At the HSE06 level, Sc4Ir2CoNi (R-3m) (2 + 2 superlattice) shows a heat of formation of -0.81 eV per atom.

According to MS-B86bl, C4CrHfTi2 (Cm) (remark: doubtful: it includes the strain energy of another functional's geometry) has a heat of formation of -0.59 eV per atom.

According to HSE06, Rb2Sb2Sn (Ibam) has a heat of formation of -0.42 eV per atom.

According to r2SCAN+rVV10, BaMnS2 (Cmcm) has a heat of formation of -1.82 eV per atom.

At the r2SCAN level, CaMnN3Ti (Cmcm) shows a heat of formation of -1.06 eV per atom.

According to r2SCAN, K4OS3Zn2 (Cm) has a heat of formation of -1.30 eV per atom.

At the r2SCAN level, UPtAs2 (P4/nmm) (remark: doubtful) shows a heat of formation of -0.77 eV per atom.

According to PBEsol, Hf3Zr3CoAlIn (P-6) has a heat of formation of -0.29 eV per atom.

At the r2SCAN+rVV10 level, BaIrSb2 (R-3m) shows a heat of formation of -0.70 eV per atom.

At the r2SCAN+rVV10 level, Bi2TaTi (P4/nmm) shows a heat of formation of -0.01 eV per atom.

At the r2SCAN+rVV10 level, H6IrNaPb (P3m1) shows a heat of formation of -0.17 eV per atom.

According to r2SCAN+rVV10, Sb3Te2 (R-3m) has a heat of formation of -0.05 eV per atom.

At the PBEsol level, Heusler GaNbNi2 shows a heat of formation of -0.38 eV per atom.

At the r2SCAN level, Na2Si3O7·H2O (P2_1/c) shows a heat of formation of -2.45 eV per atom.

At the PBEsol level, SrFeIrSe6 (P312) shows a heat of formation of -0.48 eV per atom.

At the r2SCAN level, Y2RhSi2 (C2/m) shows a heat of formation of -1.03 eV per atom.

According to PET-MAD-S 1.6 (machine-learned potential), ClCs3F5Rh (Cm) has a heat of formation of -2.46 eV per atom.

At the LDA level, IOTl3 (Pm-3m) shows a heat of formation of -0.51 eV per atom.

According to r2SCAN, ZrNiPdSn (F-43m) has a heat of formation of -0.59 eV per atom.

At the r2SCAN+rVV10 level, BrFGdH (R-3m) shows a heat of formation of -2.44 eV per atom.

According to r2SCAN+rVV10, LaSc6Y (P-6m2) has a heat of formation of 0.04 eV per atom.

According to r2SCAN, BiINa2O6 (P2_1/c) has a heat of formation of -1.14 eV per atom.

According to HSE06+D3(BJ), GaSH (P1) (remark: doubtful: it includes the strain energy of another functional's geometry) has a heat of formation of -0.53 eV per atom.

According to r2SCAN, Cs2O16Se3U2 (P-42_1m) has a heat of formation of -1.88 eV per atom.